{"compound": "monoclinic NiHf2As", "space_group": "P21/m", "method": "r2SCAN+rVV10", "shear modulus [GPa]": 94, "Young's modulus E [GPa]": 238}
{"compound": "rhombohedral Ca2NCl", "space_group": "R-3m", "method": "r²SCAN", "magnitude of CQ(N) [MHz]": 0.540, "highest nuclear quadrupole resonance frequency of nitrogen [MHz]": 0.405, "main component Vzz of the EFG tensor at Cl [×10²¹ V/m²]": 2.67, "ηQ(Cl)": 0.00, "magnitude of CQ(Cl) [MHz]": 5.27, "highest nuclear quadrupole resonance frequency of chlorine [MHz]": 2.63}
{"compound": "hexagonal ReTiSi", "space_group": "P-62m", "method": "r²SCAN", "ε1 at 633 nm": 24, "imaginary part of the dielectric function at 633 nm": 33}
{"compound": "Ag3SbSe2S2", "space_group": "C2", "method": "r2SCAN+rVV10 and r2SCAN", "highest thickness-shear piezoelectric coupling K² [%]": 4.1, "maximum e31,f [C/m²]": 0.44, "largest piezoelectric energy harvesting (PEH) figure of merit [GPa]": 1.7}
{"compound": "rhombohedral U3PaTl3S8", "space_group": "R-3m", "method": "r2SCAN+rVV10", "total magnetic moment per atom [Bohr magnetons per atom]": 0.67}
{"compound": "cubic YOF", "space_group": "F-43m", "method": "r²SCAN", "elastic modulus c11 [GPa]": 303, "elastic modulus c12 [GPa]": 81.7, "elastic modulus c44 [GPa]": 56.2}
{"compound": "ZnMnTe2", "space_group": "R3m", "method": "r2SCAN+rVV10", "largest phonon frequency in the Brillouin zone [cm⁻¹]": 217, "highest Γ-point LO phonon wavenumber [cm⁻¹]": 217, "⟨ωph⟩ [cm⁻¹]": 128, "θD (from mean phonon frequency) [K]": 245, "widest phononic band gap [cm⁻¹]": 21, "zero-point vibrational energy [meV/atom]": 23.7}
{"compound": "rhombohedral HgCs4P2", "space_group": "R-3m", "system": "(11-20)-oriented surface, 15.3 Å film", "method": "GGA-PBEsol", "surface energy γ [J/m²]": 0.23}
{"compound": "cubic PdRb2H6", "space_group": "Fm-3m", "method": "HSE", "atomic volume [Å3/atom]": 17.5}
{"compound": "orthorhombic InB3P2As2", "space_group": "Amm2", "method": "r²SCAN", "formation enthalpy [eV atom⁻¹]": 0.12}
{"compound": "cubic Cs2PCl6", "space_group": "Fm-3m", "method": "HSE", "max abs(m) in P atomic spheres [Bohr magnetons]": 0.20}
{"compound": "tetragonal CoErC", "space_group": "P42/mmc", "method": "GGA-PBEsol", "ρ [g/cc]": 9.30, "E_compound − E_competing phases [meV/atom]": -7, "N(EF) [per eV per atom]": 0.70}
{"compound": "MgAu on Si(111)", "method": "r2SCAN with HSE06 band edges", "remark": "this method failed its lab check", "n-type barrier height [eV]": 0.66, "p-type barrier height [eV]": 0.46}
{"compound": "rhombohedral HfNa2SeO6", "space_group": "R-3", "system": "on the lattice of Na2HfTeO6", "method": "HSE", "lowest zone-center optical phonon frequency (negative if imaginary) [cm⁻¹]": 49.82}
{"compound": "tetragonal TaMgN2", "space_group": "P4/mmm", "method": "r²SCAN", "main component Vzz of the EFG tensor at Mg [×10²¹ V/m²]": 0.02, "main component Vzz of the EFG tensor at Ta [×10²¹ V/m²]": -18.2, "ηQ(Ta)": 0.00, "magnitude of CQ(Ta) [MHz]": 1398, "highest nuclear quadrupole resonance frequency of tantalum [MHz]": 300}
{"compound": "cubic KCsTe", "space_group": "F-43m", "method": "r²SCAN", "lowest zone-center optical phonon frequency (negative if imaginary) [cm⁻¹]": 76.56}
{"compound": "(BaxSr1−x)2In2O5 (x = 0.893)", "space_group": "Ima2", "system": "substitutionally disordered alloy", "method": "HSE", "calculated energy gap [eV]": 2.21}
{"compound": "cubic Hf3MgN4", "space_group": "Pm-3m", "system": "(100)-oriented surface, Hf2N2 termination above MgHfN2 and, on the other side, MgHfN2 termination above Hf2N2", "method": "r²SCAN", "mean surface energy γ [J/m²]": 1.61, "average isotropic surface stress (positive = tensile) [N/m]": 4.1}
{"compound": "hexagonal In9Rh2Ba", "space_group": "P6/mmm", "method": "r²SCAN", "width of the hyperbolic frequency range [eV]": 0.00, "average interband contribution to Im(ε) in the 800–2500 nm range": 42}
{"compound": "rock-salt BaSe", "space_group": "Fm-3m", "system": "(110)-oriented surface, a half-occupied layer of BaSe termination above BaSe", "method": "r2SCAN+rVV10", "energy of filled surface states above the top of the valence band [eV]": 0.16, "average surface stress (fxx + fyy)/2 (positive in tension) [N/m]": 0.3}
{"compound": "Nb2Ga3Al3", "space_group": "P-4m2", "method": "r²SCAN", "formation enthalpy [eV atom⁻¹]": -0.41}
{"compound": "monoclinic BiAu3Te4", "space_group": "C2/m", "method": "r²SCAN", "ρ [g/cc]": 9.834, "avg. NN distance rNN [Å]": 2.805, "lattice parameter a [Å]": 11.62, "lattice constant b [Å]": 8.463, "lattice parameter c [Å]": 4.503, "β (conventional cell) [°]": 91.92}
{"compound": "ordered Sn0.5Ge0.5S2", "system": "free-standing 2D crystal", "method": "vdW-DF-cx", "electron affinity [eV]": 5.64}
{"compound": "cubic ordered Hf0.5Zr0.5Zn", "space_group": "Fm-3m", "method": "r²SCAN", "bulk modulus B0 [GPa]": 120}
{"compound": "orthorhombic AuSr2Ge3", "space_group": "Fmmm", "method": "r²SCAN", "shear modulus [GPa]": 41, "Young's modulus E [GPa]": 99}
{"compound": "monoclinic TaLiO3", "space_group": "C2/m", "method": "r²SCAN", "average Bader charge of Li [e]": 0.91, "average Bader charge of Ta [e]": 3.00, "average Bader charge of O [e]": -1.30}
{"compound": "hexagonal InNiMg2", "space_group": "P63/mmc", "method": "r²SCAN", "Ni 3d contribution to N(EF) in states per eV per Ni atom": 0.39, "In 5s contribution to N(EF) in states per eV per In atom": 0.046, "In 5p contribution to N(EF) in states per eV per In atom": 0.62}
{"compound": "rhombohedral TiSrF6", "space_group": "R-3", "method": "r²SCAN", "lattice parameter a [Å]": 6.061, "lattice parameter c [Å]": 14.85, "ρ [g/cc]": 2.631, "avg. NN distance rNN [Å]": 1.939}
{"compound": "monoclinic RhTlO2", "space_group": "P21/m", "method": "r2SCAN+rVV10", "monolayer electron affinity [eV]": 2.73, "layer thickness d (between outermost atomic centres) [Å]": 5.69, "stacking period per layer in the parent crystal [Å]": 7.10, "shortest interatomic distance between layers [Å]": 3.40}
{"compound": "monoclinic NiCuSr2N2", "space_group": "P21/c", "system": "double counting: following, bands: pbesol, kelvin: 600", "method": "PBEsol+DMFT at 600 K, paramagnetic", "DMFT gap in the paramagnetic phase [eV]": 0.0, "DMFT local moment m_loc on long timescales [Bohr magnetons]": 0.76, "instantaneous local moment (DFT+DMFT) [Bohr magnetons]": 1.081}
{"compound": "rhombohedral CuNa4Br5", "space_group": "R3m", "method": "GGA-PBEsol", "hole effective mass (harmonic mean over directions) [m0]": 1.256}
{"compound": "tetragonal Al4Ru3Fe", "space_group": "I4/mmm", "method": "r²SCAN", "Fe 3d contribution to N(EF) in states per eV per Fe atom": 0.33, "Ru 4d contribution to N(EF) in states per eV per Ru atom": 0.43, "Al 3p contribution to N(EF) in states per eV per Al atom": 0.13}